{"compound": "ScZr₄N₄", "space_group": "I4/m", "method": "r2SCAN", "remark": "metallic, and in good metals electrons carry most of the heat", "Pugh's ductility index (B/G)": 1.59, "compressional wave velocity [km s⁻¹]": 7.65, "shear-wave speed cs [km s⁻¹]": 4.47, "average acoustic velocity [km s⁻¹]": 4.96, "θD [K]": 622, "amorphous limit of the lattice thermal conductivity [W m⁻¹ K⁻¹]": 1.6}